Computed values

crystal, symmetry, method, remark, magnetic moment per formula unit [μB]
Cu5InTe4, Cm, r2SCAN+rVV10, -, 0.00
Sr2DyCu3O6, P4/mmm, r2SCAN, 4f moments left out, 0.00
orthorhombic Co4GeSi, "Pmn21, no. 31", LAK, -, 3.44
Co5Sn7, I4mm, r2SCAN, -, 0.00
Li3La2PaSe6, C2/m, r2SCAN+rVV10, -, 0.00
trigonal Ir2GeTe, "P3m1, no. 156", r2SCAN, -, 0.00
trigonal Ag5HgSbO6, "P-31c, no. 163", r2SCAN+rVV10, -, 0.00
hexagonal erbium phosphide, "P63/mmc, no. 194", PBEsol+SOC, another spin order may be lower, 2.62